Computed values

Calculations on CaPt2GeSi (P4/nmm) with r²SCAN yield an imaginary part of the interband dielectric function at 3 eV of 7.0 and an imaginary part of the interband dielectric function at 5 eV of 6.7.
Calculations on Mg2Ag6Zn (P42/mnm) with r²SCAN yield an imaginary part of the interband dielectric function at 3 eV of 7.1 and an imaginary part of the interband dielectric function at 5 eV of 3.2.
Calculations on Pt₈Ga₂Si (#12) with r²SCAN yield an imaginary part of the interband dielectric function at 3 eV of 14 and an imaginary part of the interband dielectric function at 5 eV of 7.5.
With r²SCAN, we obtain for Rh4CuZn5 (P4/mmm) an imaginary part of the interband dielectric function at 3 eV of 10 and an imaginary part of the interband dielectric function at 5 eV of 5.3.
Calculations on BiSn4Se5 (I4) with r²SCAN+rVV10 yield an imaginary part of the interband dielectric function at 0.5 eV of 22, an imaginary part of the interband dielectric function at 0.75 eV of 18, an imaginary part of the interband dielectric function at 1 eV of 18, an imaginary part of the interband dielectric function at 1.25 eV of 24, an imaginary part of the interband dielectric function at 1.5 eV of 29 and an imaginary part of the interband dielectric function at 2 eV of 38.
Calculations on Co₃Sn₂Se₂ (#166) with r²SCAN yield an imaginary part of the interband dielectric function at 0.5 eV of 22, an imaginary part of the interband dielectric function at 0.75 eV of 21, an imaginary part of the interband dielectric function at 1 eV of 20, an imaginary part of the interband dielectric function at 1.25 eV of 20, an imaginary part of the interband dielectric function at 1.5 eV of 20 and an imaginary part of the interband dielectric function at 2 eV of 16.
With r²SCAN, we obtain for Sc4SnN3 (P63/mmc) an imaginary part of the interband dielectric function at 3 eV of 7.0 and an imaginary part of the interband dielectric function at 5 eV of 7.1.
Calculations on Ba₂TaAs₃ (#63) with r²SCAN+rVV10 yield an imaginary part of the interband dielectric function at 0.5 eV of 1.7, an imaginary part of the interband dielectric function at 0.75 eV of 6.3, an imaginary part of the interband dielectric function at 1 eV of 3.1, an imaginary part of the interband dielectric function at 1.25 eV of 4.3, an imaginary part of the interband dielectric function at 1.5 eV of 5.9 and an imaginary part of the interband dielectric function at 2 eV of 9.1.